Calculated properties

We ran r2SCAN+U+rVV10 on FO₃V₂ (Pca2₁, #29) and found that its net magnetisation per formula unit is 3.0 Bohr magnetons. We ran PBE+U on CaNiO₇V₂ (Pmmn, #59) (remark: another spin order may be lower) and found that its net magnetisation per formula unit is 2.00 Bohr magnetons. We ran r2SCAN on Am2Sn2O7 (Fd-3m) and found that its total moment μ_tot is 12.00 μB per formula unit. When CrMn₂Ni (Fm-3m, #225) is calculated with PBEsol (remark: doubtful; another spin order may be lower), the net magnetisation per formula unit is 4.10 Bohr magnetons. When L12 AuPd₃ is calculated with r2SCAN (remark: the magnetic order is undecided), the magnetic moment is 0.75 μB/formula unit. When AcCuF₆ (R-3m, #166) is calculated with r2SCAN (remark: not the ground state), the total spin moment is 2.0 μB per formula unit. We ran r2SCAN+rVV10 on Cl₆H₆O₂Sn (P321, #150) and found that its total spin moment is 0.00 μB/formula unit. We ran r2SCAN on Fe₆Ga₆Hf (Immm, #71) and found that its total spin moment per formula unit is 13.88 μB. We ran AM05 on As₂Mg₂MnO₈ (P-1, #2) (remark: another spin order may be lower) and found that its net magnetic moment is 5.00 μB per formula unit. When CaScB4C2 (Immm) is calculated with r2SCAN, the total spin moment is 0.00 μB per formula unit. We ran r2SCAN on CoPt3 (Pm-3m) and found that its magnetic moment is 3.1 μB per formula unit. We ran r2SCAN on Hf3Co4Pd2In3 (I4/mmm) and found that its total spin moment is 0.00 μB/formula unit. When Cu₃Nb₄O₁₁ (R-3c, #167) is calculated with r2SCAN (remark: the magnetic order is undecided), the net magnetic moment is 0.94 μB/formula unit. When tetragonal garnet CaGeO₃ is calculated with r2SCAN, the magnetic moment is 0.00 μB per formula unit. We ran r2SCAN on CoK₂O₇P₂ (P-42₁m, #113) and found that its magnetic moment is 0.00 μB per formula unit. We ran PBEsol on Fe2Co5 (R-3m) and found that its magnetic moment is 11.62 μB per formula unit. When Al₂Fe₂Ir₂NiTi (P-4m2, #115) is calculated with PBEsol (remark: not the ground state), the net magnetisation per formula unit is 2.93 Bohr magnetons. We ran N12 on CoFe₄NiPd₂ (P4/mmm, #123) (remark: another spin order may be lower) and found that its total spin moment is 13.13 μB/formula unit. We ran r2SCAN on O₈Ru₃Ti (Immm, #71) and found that its total spin moment per formula unit is 0.00 μB. When Hf₃NiTe₂Zr₃ (I4mm, #107) is calculated with r2SCAN, the total magnetic moment is 0.00 μB/formula unit. We ran r2SCAN on La2IrSi (Cmc21) and found that its net moment per formula unit is 0.00 μB. When MnFe3Si8 (P4/mmm) is calculated with r2SCAN (remark: the magnetic order is undecided), the magnetic moment per formula unit is 1.20 μB. When Cu2ZnGeTe4 (I-42m) is calculated with r2SCAN, the magnetic moment is 0.00 μB/formula unit. We ran HSE06 on Ni2VPO7 (Cm) (remark: other calculations of this phase find no net moment) and found that its net magnetisation per formula unit is 4.00 Bohr magnetons. When Zr7GeV16O56 (R-3) is calculated with r2SCAN, the magnetic moment is 0.00 μB per formula unit. When WFePt2 (P4/mmm) is calculated with HSE06 (remark: other calculations of this phase find no net moment), the net moment is 3.54 μB/formula unit. When I₄O₃W₂ (P2/m, #10) is calculated with r2SCAN+U+rVV10, the net magnetic moment is 0.00 μB per formula unit. When monoclinic ZrO2 (P21/c) is calculated with r2SCAN+rVV10, the net moment per formula unit is 0.00 μB. When Ba₂O₁₅SrV₆ (C2, #5) is calculated with PBE+U, the total spin moment is 0.00 μB/formula unit. We ran HSE06 on MnTe (P63/mmc) (remark: other calculations of this phase find no net moment) and found that its net magnetic moment is 4.11 μB/formula unit. We ran r2SCAN on GaN₅Zr₃ (Cm, #8) (remark: the magnetic order is undecided) and found that its magnetic moment is 0.02 μB/formula unit. When VSe2 (P42/mnm) is calculated with PBEsol, the total spin moment per formula unit is 0.24 μB.